Calculated properties

We ran DFT-r2SCAN on BiCrS<sub>2</sub> (R-3m, No. 166) and found that its states at the Fermi level per eV per atom of its element (Bi 6s) is 0.027, its states at the Fermi level per eV per atom of its element (Bi 6p) is 0.40, its states at the Fermi level per eV per atom of its element (Cr 3d) is 0.033 and its states at the Fermi level per eV per atom of its element (S 3p) is 0.019.
We ran r2SCAN+rVV10 on In5Bi2 (C2/m) and found that its states at the Fermi level per eV per atom of its element (In 5s) is 0.14, its states at the Fermi level per eV per atom of its element (In 5p) is 0.30, its states at the Fermi level per eV per atom of its element (Bi 6s) is 0.049 and its states at the Fermi level per eV per atom of its element (Bi 6p) is 0.54.
We ran DFT-r2SCAN on ZrNiSiP (P4/nmm) and found that its states at the Fermi level per eV per atom of its element (Zr 4d) is 0.54, its states at the Fermi level per eV per atom of its element (Ni 3d) is 1.50, its states at the Fermi level per eV per atom of its element (Si 3p) is 0.15 and its states at the Fermi level per eV per atom of its element (P 3p) is 0.40.
We ran DFT-r2SCAN on ScRh<sub>3</sub>Al<sub>2</sub> (P4/mmm, No. 123) and found that its states at the Fermi level per eV per atom of its element (Sc 3d) is 0.25, its states at the Fermi level per eV per atom of its element (Rh 4d) is 0.29 and its states at the Fermi level per eV per atom of its element (Al 3p) is 0.16.
We ran DFT-r2SCAN on Nb<sub>2</sub>VRu (P4/mmm, No. 123) and found that its states at the Fermi level per eV per atom of its element (Nb 4d) is 0.34, its states at the Fermi level per eV per atom of its element (V 3d) is 0.91 and its states at the Fermi level per eV per atom of its element (Ru 4d) is 0.30.
We ran DFT-r2SCAN on Ti<sub>2</sub>AlB<sub>6</sub> (P6/mmm, No. 191) and found that its states at the Fermi level per eV per atom of its element (Ti 3d) is 0.46, its states at the Fermi level per eV per atom of its element (Al 3p) is 0.038 and its states at the Fermi level per eV per atom of its element (B 2p) is 0.063.
When V<sub>6</sub>Mo<sub>3</sub>Ru (P2<sub>1</sub>/m, No. 11) is calculated with DFT-r2SCAN, the states at the Fermi level per eV per atom of its element (V 3d) is 0.62, the states at the Fermi level per eV per atom of its element (Mo 4d) is 0.36 and the states at the Fermi level per eV per atom of its element (Ru 4d) is 0.25.
When PtRhO<sub>4</sub> (I4<sub>1</sub>md, No. 109) is calculated with DFT-r2SCAN, the states at the Fermi level per eV per atom of its element (Pt 5d) is 0.34, the states at the Fermi level per eV per atom of its element (Rh 4d) is 0.68 and the states at the Fermi level per eV per atom of its element (O 2p) is 0.28.
We ran DFT-r2SCAN on Ca<sub>2</sub>TiPd<sub>3</sub>Sb<sub>4</sub> (P-4m2, No. 115) and found that its states at the Fermi level per eV per atom of its element (Ca 3d) is 0.13, its states at the Fermi level per eV per atom of its element (Ti 3d) is 1.32, its states at the Fermi level per eV per atom of its element (Pd 4d) is 0.11, its states at the Fermi level per eV per atom of its element (Sb 5s) is 0.027 and its states at the Fermi level per eV per atom of its element (Sb 5p) is 0.15.
We ran r2SCAN+rVV10 on CuBrCl<sub>3</sub> (P-1, No. 2) and found that its states at the Fermi level per eV per atom of its element (Cu 3d) is 0.088, its states at the Fermi level per eV per atom of its element (Br 4p) is 0.12 and its states at the Fermi level per eV per atom of its element (Cl 3p) is 0.080.
We ran DFT-r2SCAN on Sr<sub>6</sub>Zn<sub>2</sub>Bi (Immm, No. 71) and found that its states at the Fermi level per eV per atom of its element (Sr 4d) is 0.58, its states at the Fermi level per eV per atom of its element (Zn 3d) is 0.004, its states at the Fermi level per eV per atom of its element (Bi 6s) is 0.020 and its states at the Fermi level per eV per atom of its element (Bi 6p) is 0.15.
When Ta<sub>2</sub>IrGa<sub>3</sub> (P6<sub>3</sub>/mmc, No. 194) is calculated with DFT-r2SCAN, the states at the Fermi level per eV per atom of its element (Ta 5d) is 0.72, the states at the Fermi level per eV per atom of its element (Ir 5d) is 0.62, the states at the Fermi level per eV per atom of its element (Ga 4s) is 0.009 and the states at the Fermi level per eV per atom of its element (Ga 4p) is 0.10.